In4S3 [Pnnm] by r²SCAN + spin-orbit coupling (remark: The undoped crystal's own electrons and holes change the coefficient by 10 μV/K or more up to 10¹⁸ per cm³ at 900 K, and the second set's often at heavier doping and lower temperature too. Those values hang on the gap, and on giving electrons and holes the same relaxation time. r2SCAN usually makes a gap too narrow. HSE06 gives these bands a gap of 1.03 eV) => Seebeck coefficient α at 600 K without doping -199 μV/K, Seebeck coefficient α at 900 K without doping -235 μV/K
Ag2CdS2Se2Sn [Fmm2, No. 42] by HSE06 + spin-orbit coupling => Seebeck coefficient along a at zero doping and T = 600 K -145 μV/K, Seebeck coefficient along a at zero doping and T = 900 K -98 μV/K, intrinsic Sbb(600 K) -782 μV/K, intrinsic Sbb(900 K) -520 μV/K, Sc (undoped, 600 K) -612 μV/K, Sc (undoped, 900 K) -430 μV/K
DyH3 [P-3c1] by HSE06 => Seebeck coefficient along a at zero doping and T = 300 K 25 μV/K, Seebeck coefficient along a at zero doping and T = 600 K 16 μV/K, Seebeck coefficient along a at zero doping and T = 900 K 13 μV/K, Sc (undoped, 300 K) 94 μV/K, Sc (undoped, 600 K) 63 μV/K, Sc (undoped, 900 K) 51 μV/K
Mg2HgTe3 [Cc] by r²SCAN + spin-orbit coupling => Seebeck coefficient α at 900 K without doping -469 μV/K
Mo2N7Sr5 [P-1, No. 2] by r²SCAN + spin-orbit coupling (remark: The undoped crystal's own electrons and holes change the coefficient by 10 μV/K or more up to 10¹⁸ per cm³ at 900 K, and the second set's often at heavier doping and lower temperature too. Those values hang on the gap, and on giving electrons and holes the same relaxation time. r2SCAN usually makes a gap too narrow. HSE06 gives these bands a gap of 2.09 eV; The holes are so heavy that they may hop rather than move in bands, which the calculation assumes) => Seebeck coefficient α at 900 K without doping -700 μV/K
I-Cu2Se4W by r²SCAN + spin-orbit coupling (remark: The undoped crystal's own electrons and holes change the coefficient by 10 μV/K or more up to 10¹⁸ per cm³ at 900 K, and the second set's often at heavier doping and lower temperature too. Those values hang on the gap, and on giving electrons and holes the same relaxation time. r2SCAN usually makes a gap too narrow. HSE06 gives these bands a gap of 1.89 eV) => Seebeck coefficient along a at zero doping and T = 900 K 520 μV/K, Sc (undoped, 900 K) 58 μV/K
In2P2Sr [R-3m, No. 166] by HSE06 + spin-orbit coupling => Seebeck coefficient along a at zero doping and T = 600 K -572 μV/K, Seebeck coefficient along a at zero doping and T = 900 K -430 μV/K, Sc (undoped, 600 K) 179 μV/K, Sc (undoped, 900 K) 262 μV/K
Bi2GeS4 [R-3m, No. 166] by r²SCAN + spin-orbit coupling (remark: The undoped crystal's own electrons and holes change the coefficient by 10 μV/K or more up to 10¹⁸ per cm³ at 600 K and up to 10¹⁹ at 900 K, and the second set's often at heavier doping and lower temperature too. Those values hang on the gap, and on giving electrons and holes the same relaxation time. r2SCAN usually makes a gap too narrow. HSE06 gives these bands a gap of 0.73 eV) => Seebeck coefficient α at 300 K without doping -118 μV/K
Ge2PtY [Immm, No. 71] by r²SCAN + spin-orbit coupling (remark: The undoped crystal's own electrons and holes change the coefficient by 10 μV/K or more up to 10²¹ per cm³ at 300 K, up to 10²¹ at 600 K and up to 10²¹ at 900 K, and the second set's often at heavier doping and lower temperature too. Those values hang on the overlap, and on giving electrons and holes the same relaxation time. HSE06 gives these bands no gap) => Seebeck coefficient along a at zero doping and T = 300 K 8 μV/K, Seebeck coefficient along a at zero doping and T = 600 K 14 μV/K, Seebeck coefficient along a at zero doping and T = 900 K 19 μV/K, intrinsic Sbb(300 K) 8 μV/K, intrinsic Sbb(600 K) 8 μV/K, intrinsic Sbb(900 K) 7 μV/K
Ge2SiSn [I-42d, No. 122] by HSE06 + spin-orbit coupling => Seebeck coefficient α at 600 K without doping -245 μV/K, Seebeck coefficient α at 900 K without doping -173 μV/K
BaSrMgAs2 [Cmc21] by r²SCAN + spin-orbit coupling => Seebeck coefficient along a at zero doping and T = 600 K -643 μV/K, Seebeck coefficient along a at zero doping and T = 900 K -472 μV/K, intrinsic Sbb(600 K) -282 μV/K, intrinsic Sbb(900 K) -176 μV/K, Sc (undoped, 600 K) 161 μV/K, Sc (undoped, 900 K) 66 μV/K
BaP4Pd2 [I4/mmm, No. 139] by HSE06 + spin-orbit coupling => Seebeck coefficient along a at zero doping and T = 300 K 28 μV/K, Seebeck coefficient along a at zero doping and T = 600 K 44 μV/K, Seebeck coefficient along a at zero doping and T = 900 K 43 μV/K, Sc (undoped, 300 K) 13 μV/K, Sc (undoped, 600 K) 19 μV/K, Sc (undoped, 900 K) 18 μV/K